Computed values

At the r²SCAN+U level, LiVSi2O6 [C2/c] shows a nearest neighbours (Si–O) of 1.60 Å, a nearest neighbours (V–O) of 1.92 Å and a nearest neighbours (Li–O) of 2.02 Å.
At the r²SCAN+rVV10 level, Li2CeThTe4 [P2/m] shows a nearest neighbours (Li–Te) of 3.01 Å, a nearest neighbours (Th–Te) of 3.15 Å and a nearest neighbours (Ce–Te) of 3.19 Å.
According to r²SCAN+U, NaMn(SO4)2 [C2/m] has a nearest neighbours (S–O) of 1.44 Å, a nearest neighbours (Mn–O) of 1.88 Å and a nearest neighbours (Na–O) of 2.36 Å.
At the DFT-r2SCAN level, Y2AgGa [Amm2] shows a nearest neighbours (Ag–Ga) of 2.85 Å, a nearest neighbours (Y–Ga) of 3.05 Å and a nearest neighbours (Y–Ag) of 3.07 Å.
At the DFT-r2SCAN level, RbK2IrH6 [Fm-3m] shows a nearest neighbours (Ir–H) of 1.67 Å, a nearest neighbours (Rb–H) of 2.58 Å and a nearest neighbours (K–H) of 3.04 Å.
According to DFT-r2SCAN, Zr4Mn2In5 [P2/m] has a nearest neighbours (Mn–Mn) of 2.57 Å, a nearest neighbours (Zr–Mn) of 2.76 Å, a nearest neighbours (Mn–In) of 2.83 Å and a nearest neighbours (In–In) of 3.00 Å.
At the r²SCAN+rVV10 level, C9H13ClN2O2 [P-1] shows a nearest neighbours (H–O) of 0.98 Å, a nearest neighbours (H–N) of 1.01 Å, a nearest neighbours (C–H) of 1.08 Å, a nearest neighbours (C–N) of 1.33 Å, a nearest neighbours (C–C) of 1.37 Å and a nearest neighbours (H–Cl) of 2.11 Å.
At the DFT-r2SCAN level, Cu4AgAu7 [P-1] shows a nearest neighbours (Cu–Au) of 2.63 Å and a nearest neighbours (Ag–Au) of 2.79 Å.
At the r²SCAN+rVV10 level, PbO [Aem2] shows a nearest neighbours (Pb–O) of 2.22 Å.
At the DFT-r2SCAN level, SrRuO3 [R-3c] shows a nearest neighbours (Ru–O) of 1.99 Å and a nearest neighbours (Sr–O) of 2.50 Å.
At the DFT-r2SCAN level, KNaCuF6 [P312] shows a nearest neighbours (Cu–F) of 1.82 Å, a nearest neighbours (Na–F) of 2.27 Å and a nearest neighbours (K–F) of 2.65 Å.
At the DFT-r2SCAN level, Au3In [P6_3/mmc] shows a nearest neighbours (Au–Au) of 2.91 Å and a nearest neighbours (Au–In) of 2.92 Å.
According to r²SCAN+rVV10, SrPuBr6 [R-3] has a nearest neighbours (Pu–Br) of 2.76 Å and a nearest neighbours (Sr–Br) of 3.05 Å.
According to DFT-r2SCAN, NiIrSn2 [Pmma] has a nearest neighbours (Ni–Sn) of 2.59 Å and a nearest neighbours (Ir–Sn) of 2.69 Å.
According to r²SCAN+U, Cu6CrO8 [Pm-3] has a nearest neighbours (Cu–O) of 1.92 Å and a nearest neighbours (Cr–O) of 2.12 Å.
According to DFT-r2SCAN, Ba3Ca2Si2N6 [C2/c] has a nearest neighbours (Si–N) of 1.74 Å, a nearest neighbours (Ca–N) of 2.36 Å and a nearest neighbours (Ba–N) of 2.62 Å.
According to r²SCAN+rVV10, Tl3Sr2USe6 [C2/m] has a nearest neighbours (U–Se) of 2.76 Å, a nearest neighbours (Sr–Se) of 3.08 Å and a nearest neighbours (Tl–Se) of 3.22 Å.
According to r²SCAN+U+rVV10, Cs3KV2Br9 [C2/m] has a nearest neighbours (V–Br) of 2.52 Å, a nearest neighbours (K–Br) of 3.02 Å and a nearest neighbours (Cs–Br) of 3.79 Å.
According to DFT-r2SCAN, BaLaZn4 [Imm2] has a nearest neighbours (Zn–Zn) of 2.68 Å, a nearest neighbours (La–Zn) of 3.13 Å and a nearest neighbours (Ba–Zn) of 3.23 Å.
According to DFT-r2SCAN, Y2MnIr3P4 [P-4m2] has a nearest neighbours (Ir–P) of 2.33 Å, a nearest neighbours (Mn–P) of 2.45 Å and a nearest neighbours (Y–P) of 3.08 Å.
At the DFT-r2SCAN level, VCoRhIr [Pmmm] shows a nearest neighbours (Co–Ir) of 2.61 Å and a nearest neighbours (V–Rh) of 2.61 Å.
At the DFT-r2SCAN level, Y4Ni3Sn [Pmm2] shows a nearest neighbours (Ni–Ni) of 2.47 Å, a nearest neighbours (Ni–Sn) of 2.67 Å and a nearest neighbours (Y–Ni) of 2.79 Å.
According to r²SCAN+rVV10, C16H13N3O6S [P-1] has a nearest neighbours (O–S) of 1.44 Å.
According to DFT-r2SCAN, Ba2AuZn5 [Cmcm] has a nearest neighbours (Zn–Zn) of 2.53 Å, a nearest neighbours (Au–Zn) of 2.69 Å, a nearest neighbours (Ba–Au) of 3.33 Å and a nearest neighbours (Ba–Zn) of 3.33 Å.
At the DFT-r2SCAN level, Y3PdPt2Sn3 [P-62m] shows a nearest neighbours (Pd–Sn) of 2.78 Å, a nearest neighbours (Pt–Sn) of 2.82 Å and a nearest neighbours (Y–Pt) of 3.03 Å.
At the DFT-r2SCAN level, TlEr2Cu3S5 [Cmcm] shows a nearest neighbours (Cu–S) of 2.32 Å, a nearest neighbours (Er–S) of 2.63 Å and a nearest neighbours (Tl–S) of 3.23 Å.
At the DFT-r2SCAN level, K2Zn3RhF12 [C2/m] shows a nearest neighbours (Rh–F) of 1.91 Å, a nearest neighbours (Zn–F) of 1.95 Å and a nearest neighbours (K–F) of 2.69 Å.
At the DFT-r2SCAN level, aurostibite (AuSb2) shows a nearest neighbours (Au–Sb) of 2.79 Å.
According to DFT-r2SCAN, LaYRu4P4 [P4/mmm] has a nearest neighbours (Ru–P) of 2.32 Å, a nearest neighbours (Y–P) of 3.10 Å and a nearest neighbours (La–P) of 3.26 Å.
According to DFT-r2SCAN, LiGaW2O8 [P2/c] has a nearest neighbours (W–O) of 1.73 Å, a nearest neighbours (Ga–O) of 1.91 Å and a nearest neighbours (Li–O) of 2.09 Å.
At the DFT-r2SCAN level, La2MnPd4As3 [P-4m2] shows a nearest neighbours (Pd–As) of 2.47 Å, a nearest neighbours (Mn–Pd) of 2.56 Å and a nearest neighbours (La–As) of 3.23 Å.
According to DFT-r2SCAN, filled skutterudite CaFe4As12 has a nearest neighbours (Fe–As) of 2.36 Å and a nearest neighbours (Ca–As) of 3.13 Å.